DFT results

According to r2SCAN, CsHf12N15 (P-31m) has a net moment of 0.00 μB/formula unit. According to PBE, Ta5Os2Cu (I4/mmm) has a net moment of 0.00 μB/formula unit. According to PBE+U, SrCo7O9 (P4/mmm) (remark: another spin order may be lower) has a net moment of 14.99 μB/formula unit. According to rev-vdW-DF2, silicon telluride (C2/c) has a net moment of 0.00 μB/formula unit. At the r2SCAN+U level, HfV2O6 (Pbcn) shows a net moment of 2.00 μB/formula unit. At the r2SCAN level, ScFeZn4 (F-43m) shows a net moment of 0.00 μB/formula unit. According to PBEsol, Fe3Pb2 (R-3m) has a net moment of 6.43 μB/formula unit. According to r2SCAN, Na2Cu4S3 (C2/m) has a net moment of 0.00 μB/formula unit. According to PBEsol, CaVO2 (C2/m) has a net moment of 0.00 μB/formula unit. According to mBEEF, B2 NiMn (Pm-3m) has a net moment of 4.87 μB/formula unit. At the r2SCAN+rVV10 level, Si2(CN2)N2 (P21) shows a net moment of 0.00 μB/formula unit. According to PBEsol, Mn4Te3Se (R-3m) has a net moment of 0.00 μB/formula unit.